Calculated properties

Within HSE06 hybrid DFT, MgPb4SSe4 in R3m is found to have a unit cell volume (hexagonal axes, 30 atoms) of 1057 Å³.

Within PET-OMat-S (machine-learned potential), Ba2Co3Sb2O2 in I4/mmm (remark: doubtful: it relaxed to a cell whose proportions differ from the given one's by over 8%) is found to have a unit cell volume of 363.1 Å³, a number of formula units Z of 2 and a volume per atom of 20.17 Å³.

Within DFT (PBEsol), Sn5Si3 in Pm is found to have a volume of the conventional unit cell (8 atoms) of 229.9 Å³.

Ti2CoNiGe2 in Pmn21 was studied in PET-OMat-S (machine-learned potential), where its cell volume V (12 atoms) equals 167.2 Å³.

Pd4Cu4Au in I4/mmm was studied in r2SCAN meta-GGA, where its unit cell volume (18 atoms) equals 248.2 Å³ and its volume per atom equals 13.79 Å³.

SrZrO3 in Imma was studied in HSE06 hybrid DFT, where its unit cell volume (20 atoms) equals 276.5 Å³ and its volume per atom equals 13.83 Å³.

Within DFT-LDA, CrAs2 in P63/mmc is found to have a unit cell volume of 98.13 Å³ and a number of atoms in the cell of 6.

BaIrN in P42/mmc was studied in r2SCAN meta-GGA, where its volume of the conventional unit cell equals 124.3 Å³ and its number of formula units Z equals 2.

NaScSe2 in Pmmn was studied in r2SCAN meta-GGA, where its cell volume equals 183.8 Å³ and its number of atoms in the cell equals 8.

Within r2SCAN+rVV10, BiSc2O5 in Cc is found to have a conventional cell volume of 819.2 Å³ and a number of atoms in the cell of 64.

Within PET-OMAD-S (machine-learned potential), MgCd2Se3 in P3m1 is found to have a unit cell volume (6 atoms) of 164.9 Å³ and a volume per atom of 27.48 Å³.

V5CoSi2 in P-4m2 was studied in r2SCAN meta-GGA, where its volume of the unit cell (8 atoms) equals 98.40 Å³ and its volume per atom equals 12.30 Å³.